Calculated properties

crystal & symmetry & functional & remark & surface energy γ [J/m²] \\
\hline
(0 0 1)-oriented Bi15Po2O16Cl15 surface & P4mm & r2SCAN+rVV10 & may be polar & 0.2 \\